When Sc6Sb5Se (space group C2/m) is calculated with r²SCAN, the electronic density of states at the Fermi level N(E_F) is 0.23 per eV per atom.
We ran r²SCAN on Zr6PtGe2 (space group P-62m) and found that its electronic density of states at the Fermi level N(E_F) is 0.88 per eV per atom.